{"formula": "CuNi3Pd2Te8", "sg": "R3m", "xc": "DFT (r2SCAN)", "volume of the unit cell (hexagonal axes) [Å³]": 984.1, "number of formula units Z": 3}
{"formula": "Ge3SSe2", "sg": "P-3m1", "xc": "DFT (PBE)", "volume of the unit cell (Z = 1) [Å³]": 130.3}
{"formula": "PtGe4", "sg": "P4/nbm", "xc": "rev-vdW-DF2", "volume of the unit cell [Å³]": 189.8, "number of atoms in the cell": 10}
{"formula": "TcGe2", "sg": "I4/mmm", "xc": "DFT (r2SCAN)", "volume of the unit cell (Z = 2) [Å³]": 88.26}
{"formula": "Sc2PSbO8", "sg": "Cmmm", "xc": "DFT (PBEsol)", "volume of the unit cell (Z = 2) [Å³]": 255.4, "volume per atom [Å³]": 10.64}
{"formula": "Tl2CuSnBr5", "sg": "Cmc2_1", "xc": "r²SCAN+rVV10", "volume of the unit cell (Z = 4) [Å³]": 1082}
{"formula": "In3C2", "sg": "P-1", "xc": "DFT (r2SCAN)", "volume of the unit cell (40 atoms) [Å³]": 825.2}
{"formula": "MgP2", "sg": "Pna2_1", "xc": "DFT-LDA", "volume of the unit cell (Z = 4) [Å³]": 267.7}
{"formula": "α-tungsten monoboride", "sg": "I4_1/amd", "xc": "DFT (PBEsol)", "volume of the unit cell [Å³]": 164.5, "number of atoms in the cell": 16}
{"formula": "V2WO8", "sg": "Cm", "xc": "DFT (r2SCAN)", "volume of the unit cell (Z = 2) [Å³]": 285.6}
{"formula": "CsGeBrCl2", "sg": "P4/mmm", "xc": "DFT (PBE)", "volume of the unit cell [Å³]": 160.0, "number of atoms in the cell": 5}
{"formula": "MgCoGa", "sg": "Imma", "xc": "DFT (r2SCAN)", "volume of the unit cell [Å³]": 175.6, "number of atoms in the cell": 12}
{"formula": "Heusler Pd2HfIn", "xc": "rev-vdW-DF2", "volume of the unit cell (16 atoms) [Å³]": 280.6}
{"formula": "Th3Co", "sg": "Cmcm", "xc": "DFT (PBEsol)", "volume of the unit cell [Å³]": 403.2, "number of atoms in the cell": 16}
{"formula": "zinc peroxide (ZnO2)", "sg": "Pa-3", "xc": "DFT (r2SCAN)", "volume of the unit cell [Å³]": 116.4, "number of atoms in the cell": 12}
{"formula": "K2SiAs2", "sg": "Ibam", "xc": "DFT (PBEsol)", "volume of the unit cell (20 atoms) [Å³]": 579.9}